First-principles data

Nd2S3O12 (C2/c) was studied in r²SCAN, where its vib. free energy (50 K) equals 92 meV atom⁻¹, its vib. free energy (100 K) equals 90 meV atom⁻¹, its vib. free energy (200 K) equals 80 meV atom⁻¹, its vib. free energy (298 K) equals 63 meV atom⁻¹, its vib. free energy (600 K) equals -18 meV atom⁻¹ and its vib. free energy (1000 K) equals -177 meV atom⁻¹.

Within r²SCAN, radium lanthanum protactinium oxide (Ra2LaPaO6) (Fm-3m) is found to have an electron density-of-states effective mass of 35 mₑ, a CB effective density of states at room temperature of 5.1e+21 per cm³, an energy separation between the two lowest conduction bands of 0.34 eV, a hole effective mass of 0.88 mₑ, a mdh* of 4.5 mₑ and an effective density of states for holes at room temperature of 2.4e+20 per cm³.

Within r²SCAN, ZnMoN2 (P63/mmc) is found to have a Mo–N nearest-neighbor distance of 2.12 Å and a Zn–N nearest-neighbor distance of 2.17 Å.

Within r2SCAN+U, lead chromium fluoride (Pb2CrF7) (P2_1/c) is found to have an energy above hull (E_hull) of 0.0 meV atom⁻¹, a D_calc of 6.83 g/cc and a ΔHf (incl. SOC) of -2.715 eV/atom.

The (110) surface of W2B (I4/mcm) (ending in W over 2 B) was studied in r²SCAN, where its WF equals 3.68 eV.

Sn3Se3S (Cmcm) was studied in r2SCAN+rVV10, where its DOS at EF equals 0.43 per eV per atom.

C2H14Mn2N2O10P2 (P1) was studied in r2SCAN+U+rVV10 shifted to the HSE06 gap, where its index of refraction at 589 nm for light polarized perpendicular to the ab-plane equals 1.62, its principal refractive index at 589 nm (35° from b) equals 1.62 and its principal refractive index at 589 nm (40° from a) equals 1.64.

Within r²SCAN, potassium sodium copper fluoride (K3Na2CuF9) (P2_1/m) is found to have an enthalpy of formation of -2.49 eV/atom.

Pnma Sr2Si(100) on Pm-3m LaAlO3(110) was studied in r2SCAN+rVV10 with HSE06 band edges, where its valence band step from the substrate to the film equals 4.26 eV and its conduction band step from the substrate to the film equals 0.184 eV.

Within r²SCAN, intermetallic TaPt3 (P6_3/mmc) is found to have a CIELAB lightness of 77, an a* value of 2, a color parameter b* of -5 and a C* of 6.

scheelite-type LuVO4 (I41/a) was studied in HSE, where its electron band mass equals 2.04 mₑ.

Within GGA-PBEsol, ordered In1.5Ga0.5BP3 (P3m1) is found to have a B0 of 81 GPa.

Interstitial H in AgIr(SO4)2 (C2/m) (in the growth that favours it most) was studied in r2SCAN with HSE06 band edges (remark: further charges may be stable), where its formation energy (charge +1, Fermi level at VBM) equals 0.41 eV, its formation energy (charge 0, Fermi level at VBM) equals 2.42 eV and its formation energy (charge -1, Fermi level at VBM) equals 4.29 eV.

intermetallic Zr2Mo3Cr (R-3m) was studied in r²SCAN, where its DOS at EF equals 0.56 per eV per atom.

Within r2SCAN+rVV10, RbNa2InBr4 (P2/m) is found to have a rubidium 4p occupation number per atom of 6.0, a Rb 4p-band center vs. VBM (occupied states) of -10.21 eV, an indium 5s occupation number per atom of 1.9, an In 5s-band center vs. VBM (occupied states) of -2.46 eV, an indium 5p occupation number per atom of 0.9 and a bromine 4p occupation number per atom of 5.6.

a (11-20)-oriented PtTlAsO6 surface (P312) (10.2 Å film) was studied in HSE12s (remark: doubtful: it includes the strain energy of another functional's geometry), where its surface energy γ equals 1.54 J/m².